## TcPbBr$_6$ [C2/m]
r2SCAN+rVV10 shifted to the HSE06 gap results
n(0): 2.23
ε$_{inf}$: 4.97
refractive index at a wavelength of 589 nm: 2.51
double refraction at long wavelengths: 0.258
Δn at 589 nm: 0.477
direct absorption edge (α = 1 μm⁻¹): 2.37 eV

## PdCuCl$_6$ [C2/m]
r2SCAN+rVV10 shifted to the HSE06 gap results
n(0): 2.72
ε$_{inf}$: 7.42
refractive index at a wavelength of 589 nm: 3.73
double refraction at long wavelengths: 0.316
Δn at 589 nm: 0.723
direct absorption edge (α = 1 μm⁻¹): 1.88 eV

## PbK$_2$RbCl$_5$ [Immm]
r2SCAN shifted to the HSE06 gap + SOC results
n(0): 1.72
ε$_{inf}$: 2.96
refractive index at a wavelength of 589 nm: 1.78
double refraction at long wavelengths: 0.097
Δn at 589 nm: 0.151
Abbe value: 13

## nickel hydrogencyanamide [Pnnm]
r2SCAN shifted to the HSE06 gap results
n(0): 1.88
ε$_{inf}$: 3.53
refractive index at a wavelength of 589 nm: 1.92
double refraction at long wavelengths: 0.430
Δn at 589 nm: 0.455
Abbe value: 28

## C14H10N2O4S [P-1]
r2SCAN+rVV10 shifted to the HSE06 gap results
n(0): 1.87
ε$_{inf}$: 3.49
refractive index at a wavelength of 589 nm: 1.97
double refraction at long wavelengths: 0.406
Δn at 589 nm: 0.545
Abbe value: 9.0

## TaLaN$_3$ [P1]
r2SCAN shifted to the HSE06 gap results
n(0): 2.92
ε$_{inf}$: 8.51
refractive index at a wavelength of 589 nm: 3.19
double refraction at long wavelengths: 0.173
Δn at 589 nm: 0.238
direct absorption edge (α = 1 μm⁻¹): 2.49 eV

## Cd$_2$TlCs$_2$Cl$_7$ [I4/mmm]
r2SCAN+rVV10 shifted to the HSE06 gap results
n(0): 1.80
ε$_{inf}$: 3.24
refractive index at a wavelength of 589 nm: 1.84
double refraction at long wavelengths: 0.005
Δn at 589 nm: 0.005
Abbe value: 32

## V6O11F [Pm]
r2SCAN+U shifted to the HSE06 gap results
n(0): 3.05
ε$_{inf}$: 9.30
refractive index at a wavelength of 589 nm: 2.39
double refraction at long wavelengths: 0.656
Δn at 589 nm: 0.610
direct absorption edge (α = 1 μm⁻¹): 1.33 eV

## TaK$_2$FrTe$_4$ [I-42m]
r2SCAN+rVV10 shifted to the HSE06 gap results
n(0): 2.34
ε$_{inf}$: 5.48
refractive index at a wavelength of 589 nm: 2.82
double refraction at long wavelengths: 0.018
Δn at 589 nm: 0.001
direct absorption edge (α = 1 μm⁻¹): 1.95 eV

## BiGd$_3$O$_3$ [C2/m]
r2SCAN shifted to the HSE06 gap results
n(0): 3.15
ε$_{inf}$: 9.95
refractive index at a wavelength of 589 nm: 3.58
double refraction at long wavelengths: 0.821
Δn at 589 nm: 0.910
direct absorption edge (α = 1 μm⁻¹): 0.96 eV

## ScMn$_2$O$_5$ [Pbam]
r2SCAN+U shifted to the HSE06 gap results
n(0): 2.30
ε$_{inf}$: 5.28
refractive index at a wavelength of 589 nm: 2.39
double refraction at long wavelengths: 0.161
Δn at 589 nm: 0.176
Abbe value: 20

## Cs6K3GaSb4 [P63/mmc]
r2SCAN+rVV10 shifted to the HSE06 gap results
n(0): 2.58
ε$_{inf}$: 6.63
refractive index at a wavelength of 589 nm: 3.19
double refraction at long wavelengths: 0.369
Δn at 589 nm: 0.747
direct absorption edge (α = 1 μm⁻¹): 1.71 eV

## SrSiTeO6 [P312]
r2SCAN shifted to the HSE06 gap results
n(0): 1.76
ε$_{inf}$: 3.10
refractive index at a wavelength of 589 nm: 1.78
double refraction at long wavelengths: 0.058
Δn at 589 nm: 0.063
Abbe value: 53

## GaGe$_3$Cl$_7$ [C2/m]
r2SCAN+rVV10 shifted to the HSE06 gap results
n(0): 2.37
ε$_{inf}$: 5.60
refractive index at a wavelength of 589 nm: 2.51
double refraction at long wavelengths: 0.169
Δn at 589 nm: 0.242
Abbe value: 12

## ordered LiTa$_{0.5}$Nb$_{0.5}$OsSi [P-4m2]
r2SCAN shifted to the HSE06 gap results
n(0): 4.26
ε$_{inf}$: 18.1
refractive index at a wavelength of 589 nm: 5.83
double refraction at long wavelengths: 0.002
Δn at 589 nm: 0.014
direct absorption edge (α = 1 μm⁻¹): 2.19 eV

## Al2SbAs [P-4m2]
r2SCAN+rVV10 shifted to the HSE06 gap results
n(0): 3.02
ε$_{inf}$: 9.14
refractive index at a wavelength of 589 nm: 3.37
double refraction at long wavelengths: 0.037
Δn at 589 nm: 0.025
direct absorption edge (α = 1 μm⁻¹): 1.72 eV

## C$_{14}$H$_{12}$N$_2$O$_4$Pb [P-1]
r2SCAN+rVV10 shifted to the HSE06 gap results
n(0): 1.87
ε$_{inf}$: 3.50
refractive index at a wavelength of 589 nm: 1.94
double refraction at long wavelengths: 0.394
Δn at 589 nm: 0.449
Abbe value: 17

## PbTlI$_2$Br [Cmcm]
r2SCAN+rVV10 shifted to the HSE06 gap results
n(0): 2.42
ε$_{inf}$: 5.86
refractive index at a wavelength of 589 nm: 2.61
double refraction at long wavelengths: 0.160
Δn at 589 nm: 0.222
Abbe value: 9.7

## (C$_4$H$_6$O$_4$)(CH$_4$N$_2$S)$_2$ [P-1]
r2SCAN+rVV10 shifted to the HSE06 gap results
n(0): 1.70
ε$_{inf}$: 2.90
refractive index at a wavelength of 589 nm: 1.74
double refraction at long wavelengths: 0.238
Δn at 589 nm: 0.244
Abbe value: 24

## C$_{30}$H$_{40}$S$_8$ [P-1]
r2SCAN+rVV10 shifted to the HSE06 gap results
n(0): 1.95
ε$_{inf}$: 3.79
refractive index at a wavelength of 589 nm: 2.39
double refraction at long wavelengths: 0.607
Δn at 589 nm: 1.542
direct absorption edge (α = 1 μm⁻¹): 2.30 eV

## C$_{14}$H$_{28}$MnN$_2$O$_{12}$S$_2$ [P-1]
r2SCAN+rVV10 shifted to the HSE06 gap results
n(0): 1.59
ε$_{inf}$: 2.53
refractive index at a wavelength of 589 nm: 1.61
double refraction at long wavelengths: 0.146
Δn at 589 nm: 0.158
Abbe value: 49

## calcium hydrogen difluoride [Fddd]
r2SCAN shifted to the HSE06 gap results
n(0): 1.40
ε$_{inf}$: 1.96
refractive index at a wavelength of 589 nm: 1.40
double refraction at long wavelengths: 0.057
Δn at 589 nm: 0.058
Abbe value: 120

## SnCeLiCl$_6$ [P-31c]
r2SCAN+U shifted to the HSE06 gap results
n(0): 1.79
ε$_{inf}$: 3.21
refractive index at a wavelength of 589 nm: 1.82
double refraction at long wavelengths: 0.015
Δn at 589 nm: 0.015
Abbe value: 36

## Cr$_2$MnSe$_4$ [C2/m]
r2SCAN shifted to the HSE06 gap results
n(0): 3.26
ε$_{inf}$: 10.6
refractive index at a wavelength of 589 nm: 4.21
double refraction at long wavelengths: 0.174
Δn at 589 nm: 0.660
direct absorption edge (α = 1 μm⁻¹): 1.71 eV

## TlBiS$_2$O$_8$ [R-3]
r2SCAN shifted to the HSE06 gap results
n(0): 1.82
ε$_{inf}$: 3.31
refractive index at a wavelength of 589 nm: 1.85
double refraction at long wavelengths: 0.014
Δn at 589 nm: 0.016
Abbe value: 36

## Pb4SBr6 [Cm]
r2SCAN shifted to the HSE06 gap + SOC results
n(0): 2.50
ε$_{inf}$: 6.26
refractive index at a wavelength of 589 nm: 2.73
double refraction at long wavelengths: 0.082
Δn at 589 nm: 0.100
direct absorption edge (α = 1 μm⁻¹): 2.62 eV

## C$_{14}$H$_{18}$O$_8$ [P2$_1$]
r2SCAN+rVV10 shifted to the HSE06 gap results
n(0): 1.59
ε$_{inf}$: 2.53
refractive index at a wavelength of 589 nm: 1.61
double refraction at long wavelengths: 0.064
Δn at 589 nm: 0.072
Abbe value: 54

## CoMgCuO$_4$ [Imma]
r2SCAN+U shifted to the HSE06 gap results
n(0): 2.36
ε$_{inf}$: 5.57
refractive index at a wavelength of 589 nm: 2.59
double refraction at long wavelengths: 0.081
Δn at 589 nm: 0.152
direct absorption edge (α = 1 μm⁻¹): 2.55 eV

## KPd$_2$P$_3$O$_{12}$ [R-3]
r2SCAN shifted to the HSE06 gap results
n(0): 2.29
ε$_{inf}$: 5.26
refractive index at a wavelength of 589 nm: 2.54
double refraction at long wavelengths: 0.027
Δn at 589 nm: 0.029
Abbe value: 5.6

## VPS$_4$ [C2/m]
r2SCAN+rVV10 shifted to the HSE06 gap results
n(0): 3.87
ε$_{inf}$: 15.0
refractive index at a wavelength of 589 nm: 3.67
double refraction at long wavelengths: 1.775
Δn at 589 nm: 2.082
direct absorption edge (α = 1 μm⁻¹): 0.89 eV

## Rb$_2$GeS$_3$ [C2/m]
r2SCAN+rVV10 shifted to the HSE06 gap results
n(0): 1.94
ε$_{inf}$: 3.78
refractive index at a wavelength of 589 nm: 2.01
double refraction at long wavelengths: 0.107
Δn at 589 nm: 0.124
Abbe value: 21

## MnSrBaTe$_3$ [Cmcm]
r2SCAN+rVV10 shifted to the HSE06 gap results
n(0): 2.48
ε$_{inf}$: 6.13
refractive index at a wavelength of 589 nm: 2.73
double refraction at long wavelengths: 0.039
Δn at 589 nm: 0.074
direct absorption edge (α = 1 μm⁻¹): 2.61 eV